First-principles data

With r²SCAN, we obtain for BaSr3O4 (space group Pm-3m) a conventional cell volume of 146.5 Å³, a number of atoms in the cell of 8 and a volume per atom of 18.31 Å³.
With MACE-MPA-0 (machine-learned potential), we obtain for IrRuSi₂ (space group P2₁, monoclinic) a conventional cell volume (Z = 2) of 104.6 Å³.
With LDA, we obtain for HfS₄Ti (space group P3̄m1, trigonal) a conventional cell volume of 114.0 Å³ and a number of atoms in the cell of 6.
With r²SCAN, we obtain for LuAgSe2 (space group P3m1) a conventional cell volume (4 atoms) of 102.2 Å³.
Calculations on Co₂Ni₆Pd₃Pt (space group Pmm2, orthorhombic) with PBE yield a conventional cell volume of 150.4 Å³, a number of formula units Z of 1 and a volume per atom of 12.53 Å³.
Calculations on Mg₄Re₂₅ (space group I4̄3m, cubic) with r²SCAN yield a conventional cell volume of 884.5 Å³, a number of atoms in the cell of 58 and a volume per atom of 15.25 Å³.
Calculations on GeNiRu₃Si₂Zr₂ (space group Amm2, orthorhombic) with PBEsol yield a conventional cell volume (18 atoms) of 267.5 Å³ and a volume per atom of 14.86 Å³.
Calculations on NaCr₄Tc(CO)₂₀(C₂HNF₂)₃(CN)F₂ (space group P1, triclinic) with r²SCAN+rVV10 yield a conventional cell volume of 930.2 Å³ and a number of formula units Z of 1.
Calculations on Hf₅Nb₃ (space group Im3̄m, cubic) with r²SCAN yield a conventional cell volume (Z = 4) of 666.9 Å³ and a volume per atom of 20.84 Å³.
With r²SCAN, we obtain for AlGa₆O₁₂Sc (space group P1, triclinic) a conventional cell volume (Z = 1) of 213.1 Å³.
With r²SCAN, we obtain for CoPPd (space group P4/nmm, tetragonal) a conventional cell volume (6 atoms) of 74.50 Å³.
Calculations on HfIn (space group Pnma, orthorhombic) with PBEsol yield a conventional cell volume (Z = 4) of 175.1 Å³ and a volume per atom of 21.89 Å³.
With r²SCAN+rVV10, we obtain for HfMo₂Se₄Te₂ (space group Cm, monoclinic) a conventional cell volume of 426.0 Å³, a number of formula units Z of 2 and a volume per atom of 23.67 Å³.
Calculations on Fe₃Mn (space group R3̄m, rhombohedral) with PET-OMat-S (machine-learned potential) yield a conventional cell volume (hexagonal axes, Z = 3) of 134.2 Å³.
With PBEsol, we obtain for AlAs₂Ba₄InSn₂ (space group Pm, monoclinic) a conventional cell volume of 353.3 Å³ and a number of formula units Z of 1.
Calculations on AlGaIn₂P₄ (space group Cm, monoclinic) with GFN1-xTB (tight binding) yield a conventional cell volume of 381.0 Å³ and a number of formula units Z of 2.
Calculations on K₂Mo₂O₇ (space group P1̄, triclinic) with RPBE (remark: it relaxed far from the starting structure) yield a conventional cell volume (Z = 2) of 423.7 Å³ and a volume per atom of 19.26 Å³.
Calculations on Au (space group Im3̄m, cubic) with revPBE yield a conventional cell volume (2 atoms) of 37.05 Å³ and a volume per atom of 18.53 Å³.
Calculations on Gd₃Li₂Mg₁₃Ru₂ (space group Pmmm, orthorhombic) with r²SCAN yield a conventional cell volume (20 atoms) of 438.2 Å³.
With GFN1-xTB (tight binding), we obtain for AlGaIn₂N₄ (space group Pm, monoclinic) a conventional cell volume of 117.6 Å³ and a number of atoms in the cell of 8.
Calculations on Cl₃Y (space group C2/m, monoclinic) with vdW-DF-cx yield a conventional cell volume (Z = 4) of 482.8 Å³.
Calculations on GaGeKS₂Se₂ (space group C2, monoclinic) with PET-OMAD-S+D3(BJ) (machine-learned potential) yield a conventional cell volume of 353.8 Å³, a number of atoms in the cell of 14 and a volume per atom of 25.27 Å³.
With PET-MAD-S 1.6 (machine-learned potential), we obtain for InN₆Sc₃Y₂ (space group Pm, monoclinic) a conventional cell volume (12 atoms) of 178.3 Å³ and a volume per atom of 14.86 Å³.
Calculations on Ge₂Mg₃O₆Zn (space group P4mm, tetragonal) with rVV10 yield a conventional cell volume of 177.3 Å³ and a number of formula units Z of 1.
With PET-OMAD-S (machine-learned potential), we obtain for HgPb₂Sn (space group Cm, monoclinic) (remark: doubtful) a conventional cell volume of 219.8 Å³, a number of atoms in the cell of 8 and a volume per atom of 27.48 Å³.
With r²SCAN, we obtain for AgCa₂Cu₂ (space group Cmmm, orthorhombic) a conventional cell volume of 215.4 Å³ and a number of atoms in the cell of 10.
Calculations on O₃SSr₄ (space group Pm3̄m, cubic) with LDA yield a conventional cell volume (8 atoms) of 153.0 Å³.
With r²SCAN+D3(BJ), we obtain for CdI2-type SiS2 (space group P-3m1) a conventional cell volume (3 atoms) of 54.15 Å³.
With PBE+D3(BJ), we obtain for MoS₂Se₂W (space group P3m1, trigonal) a conventional cell volume of 110.9 Å³ and a number of formula units Z of 1.
With r²SCAN, we obtain for NaO₆SrWY (space group P2₁, monoclinic) a conventional cell volume (20 atoms) of 267.8 Å³ and a volume per atom of 13.39 Å³.
With r²SCAN, we obtain for MgPb₃Se₂Te₂ (space group Cmmm, orthorhombic) a conventional cell volume of 482.3 Å³ and a number of atoms in the cell of 16.
With PBE, we obtain for MgLaTl (space group P-62m) a conventional cell volume (9 atoms) of 260.9 Å³.